Computed values

crystal, symmetry, method, result
Gd1 Mo4 O16 Rb5, No. 10, r2SCAN+U, unit cell volume 467.2 Å³; number of atoms in the cell 26
HfSn3S8, P2, MS-B86bl, unit cell volume 272.1 Å³; number of atoms in the cell 12
N, No. 167, PET-MAD-S 1.6+D3(BJ) (machine-learned potential), unit cell volume (hexagonal axes) 1016 Å³; number of atoms in the cell 48
PtNiB2, Pmn21, r²SCAN, unit cell volume (Z = 2) 77.63 Å³; volume per atom 9.704 Å³
Cd5 S2 Se1 Te2, No. 160, LDA, unit cell volume (hexagonal axes) 855.5 Å³; number of formula units Z 3
BaGaH5, P21, r²SCAN, unit cell volume (Z = 2) 196.4 Å³; volume per atom 14.03 Å³
C2 Mo1 V1, No. 164, MACE-MPA-0 (machine-learned potential), unit cell volume (Z = 1) 39.90 Å³
Bi2 Ge2 Se5, No. 8, LDA, unit cell volume (18 atoms) 465.7 Å³
CsSbSe2, P21/c, r2SCAN-L, unit cell volume (16 atoms) 587.8 Å³; volume per atom 36.74 Å³
Al2 Mg4 Y3, No. 12, r2SCAN+SOC, unit cell volume (Z = 2) 438.4 Å³
As2 Pd1 Pt1 Sr2, No. 7, GGA-PBEsol, unit cell volume 272.1 Å³; number of formula units Z 2
As1 Co1 Fe1, No. 189, SevenNet-0 (machine-learned potential), unit cell volume 112.1 Å³; number of formula units Z 3; volume per atom 12.46 Å³